Computed values

## TaNbSe5 (Pmm2)
DFT (r2SCAN) results
unit-cell volume (14 atoms): 469.0 Å³

## orthorhombic Bi$_3$CrCa$_2$Sr (Cmce)
DFT-PBE results
volume of the conventional unit cell: 1906 Å³
number of formula units Z: 8
volume per atom: 34.04 Å³

## BiAsTe2S (P2/m)
rVV10 results
unit cell volume (10 atoms): 300.7 Å³

## rhombohedral RbClF$_2$ (R$\bar{3}$m)
r²SCAN+D4 results
conventional cell volume (hexagonal axes, Z = 3): 306.4 Å³

## hexagonal ordered GaSb$_{0.25}$P$_{0.75}$ (P6$_3$mc)
LAK results
unit cell volume: 370.3 Å³
number of atoms in the cell: 16

## orthorhombic GaNi$_2$As (Pmn2$_1$)
DFT (LDA) results
unit-cell volume: 102.6 Å³
number of formula units Z: 2

## monoclinic NiPt$_5$VHfSi$_8$ (Pm)
SevenNet-l3i5 (machine-learned potential) results
cell volume V: 241.3 Å³
number of atoms in the cell: 16

## hexagonal niobium diboride
r²SCAN+SOC results
cell volume (Z = 1): 27.70 Å³

## monoclinic MnTl$_2$O$_3$ (P2$_1$/m)
r²SCAN+U results
volume of the conventional unit cell: 237.7 Å³
number of atoms in the cell: 12
volume per atom: 19.81 Å³

## monoclinic PdPt$_3$GeSi$_3$ (Pm)
DFT-PBEsol results
unit cell volume: 121.4 Å³
number of atoms in the cell: 8

## monoclinic ZnSr$_2$O$_2$Br$_2$ (C2/m)
r²SCAN-L results
cell volume (Z = 2): 307.8 Å³
volume per atom: 21.99 Å³

## trigonal Zn$_2$Pt$_3$BaP$_2$ (P$\bar{3}$m1)
DFT (r2SCAN) results
volume of the unit cell: 166.8 Å³
number of formula units Z: 1

## monoclinic C$_{10}$H$_2$F$_4$ (P2$_1$/c)
r²SCAN+rVV10 results
unit cell volume: 373.4 Å³
number of formula units Z: 2

## triclinic Li$_3$AlAs$_2$Mo$_2$O$_{14}$ (P$\bar{1}$)
DFT (r2SCAN) results
volume of the unit cell (Z = 1): 244.9 Å³

## tetragonal WLiAgO$_4$ (I$\bar{4}$)
DFT-PBEsol results
conventional cell volume: 217.9 Å³
number of formula units Z: 2

## tetragonal Al$_4$GaP$_5$ (I$\bar{4}$)
DFT-PBEsol results
cell volume: 408.0 Å³
number of formula units Z: 2

## monoclinic CrAlLi$_2$S$_4$ (P2/m)
DFT-PBE results
volume of the unit cell: 127.3 Å³
number of formula units Z: 1

## tetragonal Ni$_3$CoGe$_8$ (P4/mmm)
SevenNet-l3i5 (machine-learned potential) results
cell volume V: 182.7 Å³
number of formula units Z: 1

## trigonal FeCdLiF$_6$ (P$\bar{3}$1c)
r²SCANh results
unit cell volume: 215.3 Å³
number of atoms in the cell: 18

## trigonal HfS$_2$O$_6$ (P$\bar{3}$m1)
optPBE-vdW results
volume of the unit cell: 136.2 Å³
number of formula units Z: 1

## monoclinic CoV$_8$ (C2/m)
DFT (r2SCAN) results
volume of the conventional unit cell: 230.4 Å³
number of atoms in the cell: 18

## δ-rubidium triiodoplumbate
r²SCAN+rVV10 results
unit cell volume (Z = 4): 852.0 Å³
volume per atom: 42.60 Å³

## tetragonal AlTl$_4$AgSe$_8$ (P$\bar{4}$2m)
optB86b-vdW results
unit cell volume: 404.2 Å³
number of formula units Z: 1
volume per atom: 28.87 Å³

## rhombohedral Al$_2$Be$_3$Co (R$\bar{3}$m)
DFT (r2SCAN) results
conventional cell volume (hexagonal axes, Z = 3): 184.3 Å³
volume per atom: 10.24 Å³